DFT results

Au2ZnSiS4 (I-42m) | r²SCAN (remark: doubtful) | average high-frequency dielectric constant 8.056 | polarization-averaged long-wavelength refractive index 2.838
calcium metatantalate (CaTa₂O₆) (P4/mmm, tetragonal), on the lattice of SrTa2O6 | GGA-PBEsol | average high-frequency dielectric constant 5.265 | polarization-averaged long-wavelength refractive index 2.295 | refractive index difference ne − no 0.000
ordered Rb₀.₅K₀.₅AuSe₀.₇₅S₀.₂₅ (Imm2, orthorhombic) | r²SCAN | average high-frequency dielectric constant 4.420 | polarization-averaged long-wavelength refractive index 2.103
InAlMo2O8 (P-3m1), +1% biaxial strain in the (0001) plane | DFT-LDA | average high-frequency dielectric constant 3.633 | polarization-averaged long-wavelength refractive index 1.906 | refractive index difference ne − no -0.095